First-principles data

LDA predicts that a neutral N interstitial in Ni3N (space group P6322) (24-atom cell, N-rich) (remark: doubtful: it includes the strain energy of another functional's geometry) has a defect formation energy of 0.59 eV. HSE06 gives neutral He in an interstitial position in trigonal Eu2H3Br (space group P-3m1, trigonal) (relative to the pure elements, supercell of 24 atoms) (remark: doubtful: it includes the strain energy of another functional's geometry) a defect formation energy of 1.24 eV.